r²SCAN run on Y2Co3Ni in R-3m finished: volume of the unit cell (hexagonal axes) = 279.0 Å³, number of formula units Z = 3
r2SCAN+SOC run on HfZn3 in I4/mmm finished: volume of the unit cell (Z = 2) = 125.5 Å³
r2SCAN+rVV10 run on Ba2PdP2 in C2/m, no. 12 finished: volume of the unit cell = 529.2 Å³, number of atoms in the cell = 20, volume per atom = 26.46 Å³
HSE run on ordered Mg0.125Zn0.875O in Cm, no. 8 finished: volume of the unit cell (32 atoms) = 381.4 Å³, volume per atom = 11.92 Å³
r²SCAN run on CaRhP in I41md, no. 109 finished: volume of the unit cell = 228.5 Å³, number of atoms in the cell = 12
BEEF-vdW run on TaIr2 in P2/m, no. 10 finished: volume of the unit cell (Z = 2) = 93.58 Å³
GGA-PBEsol run on Mo2SiGe in Amm2 finished: volume of the unit cell (8 atoms) = 116.1 Å³
r²SCAN run on CaNi2Sn in P63/mmc, no. 194 finished: volume of the unit cell = 157.4 Å³, number of atoms in the cell = 8, volume per atom = 19.68 Å³
r²SCAN run on BaCu2Al2 in I4/mmm, no. 139 finished: volume of the unit cell = 216.1 Å³, number of atoms in the cell = 10
r2SCAN+U run on Rb4LaNp3O12 in C2/m, no. 12 finished: volume of the unit cell (40 atoms) = 666.0 Å³
GGA-PBEsol run on PbGeC2 in P3m1 finished: volume of the unit cell (8 atoms) = 119.4 Å³
r²SCAN run on KSeO4 in P-1 finished: volume of the unit cell (12 atoms) = 204.6 Å³, volume per atom = 17.05 Å³
GGA-PBE run on Pb4SnSeTe4 in R3m, no. 160 finished: volume of the unit cell (hexagonal axes, 30 atoms) = 1010 Å³
MACE-MPA-0 (machine-learned potential) run on tetragonal MoO2 finished: volume of the unit cell = 73.18 Å³, number of atoms in the cell = 6, volume per atom = 12.20 Å³
PET-OMat-S (machine-learned potential) run on alpha-cristobalite GeO2 finished: volume of the unit cell (12 atoms) = 189.0 Å³, volume per atom = 15.75 Å³
r²SCAN run on Pd2InO4 in I41/a, no. 88 finished: volume of the unit cell (Z = 4) = 317.5 Å³
PET-OMat-S (machine-learned potential) run on Cd3PSb in Cmme, no. 67 finished: volume of the unit cell = 553.1 Å³, number of formula units Z = 4, volume per atom = 27.66 Å³
MACE-MPA-0+D3(BJ) (machine-learned potential) run on Zn2Ga3AlO8 in R-3m, no. 166 finished: volume of the unit cell (hexagonal axes) = 434.9 Å³, number of formula units Z = 3
GGA-PBE run on Y2CuO4 in I4/mmm, no. 139 finished: volume of the unit cell = 176.0 Å³, number of formula units Z = 2
r²SCAN run on Cu2PtAl in F-43m finished: volume of the unit cell = 209.1 Å³, number of atoms in the cell = 16
GGA-PBEsol run on Ta2NbMoC3 in Pm, no. 6 finished: volume of the unit cell (14 atoms) = 166.3 Å³
GGA-PBEsol run on ordered HgS0.5Se0.5 in R-3m, no. 166 finished: volume of the unit cell (hexagonal axes, 12 atoms) = 259.8 Å³
r²SCAN run on Hf2TiO6 in Immm, no. 71 finished: volume of the unit cell = 183.3 Å³, number of atoms in the cell = 18
rVV10 run on Ge2SSe in P21/m, no. 11 finished: volume of the unit cell = 378.4 Å³, number of formula units Z = 4